DFT results

r2SCAN meta-GGA gives HfZrIrCu (No. 216) a DOS at E$_F$ with SOC of 0.72 per eV per atom and a cohesive energy with SOC of 6.05 eV per atom.